HISS gives Mn2AsSb [P-6m2, #187] a total magnetic moment of 8.03 μB/formula unit.

r2SCAN+rVV10 gives Y4Ga2O [I4/mmm] a total magnetic moment of 0.00 μB/formula unit.

PBEsol gives MoNiMn2O6 [R3, #146] (remark: doubtful) a total magnetic moment of 7.21 μB/formula unit.

SOGGA11 gives Ni3Pt3FeMn [Pmmm, #47] (remark: another spin order may be lower) a total magnetic moment of 9.26 μB/formula unit.

r2SCAN gives MgLaSi2 [P-3m1, #164] a total magnetic moment of 0.00 μB/formula unit.

PBE predicts that Ni6Cr2P3 [Pmmn, #59] (remark: another spin order may be lower) has a total magnetic moment of 3.84 μB/formula unit.

HSE06 gives AgMg6ScS8 [Fm-3m] a total magnetic moment of 0.00 μB/formula unit.

r2SCAN+rVV10 predicts that Al2EuTe4 [P4/nbm, #125] has a total magnetic moment of 7.0 μB/formula unit.

PBE gives Na2WS4 [P-421c] a total magnetic moment of 0.00 μB/formula unit.

r2SCAN gives CaFe2B2 [I4/mmm] a total magnetic moment of 2.11 μB/formula unit.

r2SCANh gives TaLiCs2O4 [Cmc21, #36] a total magnetic moment of 0.00 μB/formula unit.

r2SCAN predicts that Co3V2MgSb3 [Imm2, #44] has a total magnetic moment of 0.00 μB/formula unit.

r2SCAN+U gives Y5W2O12 [C2/m] (remark: the magnetic order is undecided) a total magnetic moment of 1.00 μB/formula unit.

LDA gives CoMoWTi [Imm2, #44] (remark: another spin order may be lower) a total magnetic moment of 0.70 μB/formula unit.

HSE06 predicts that BaK4O3 [Imm2, #44] has a total magnetic moment of 0.00 μB/formula unit.

r2SCAN predicts that Sm3Ir3Zn [Cmcm] (remark: 4f moments left out) has a total magnetic moment of 0.00 μB/formula unit.